Calculated properties

With r2SCAN meta-GGA, we obtain for Rh6Sn3B2Bi2 [P-62m, no. 189] a DOS at E_F of 0.40 per eV per atom.
Calculations on Ca2SnBi4 [I4/mmm, no. 139] with r2SCAN+rVV10 yield a DOS at E_F of 0.45 per eV per atom.
Calculations on Pd8Ga2Ge [C2/m, no. 12] with r2SCAN meta-GGA yield a DOS at E_F of 0.34 per eV per atom.
Calculations on Mn2Pd3Ge [C2/m, no. 12] with r2SCAN meta-GGA yield a DOS at E_F of 0.46 per eV per atom.
Calculations on ScTiCo [P4/nmm, no. 129] with r2SCAN meta-GGA yield a DOS at E_F of 1.39 per eV per atom.
With r2SCAN meta-GGA, we obtain for TiGaAl [I41/amd, no. 141] a DOS at E_F of 0.33 per eV per atom.
Calculations on Ba8NiAgAu2 [P2/m, no. 10] with r2SCAN meta-GGA yield a DOS at E_F of 0.80 per eV per atom.
Calculations on PdPt6Ge [Fmmm, no. 69] with r2SCAN meta-GGA yield a DOS at E_F of 1.17 per eV per atom.
Calculations on Pd2Pt3Cu4 [C2/m, no. 12] with r2SCAN meta-GGA yield a DOS at E_F of 0.71 per eV per atom.
Calculations on Fe3Ir2Pt [P4/mmm, no. 123] with r2SCAN meta-GGA yield a DOS at E_F of 0.55 per eV per atom.
Calculations on Fe3Pt2 [Fdd2, no. 43] with r2SCAN meta-GGA yield a DOS at E_F of 0.46 per eV per atom.
Calculations on Sr3Pd3Zn8 [Immm] with r2SCAN meta-GGA yield a DOS at E_F of 0.40 per eV per atom.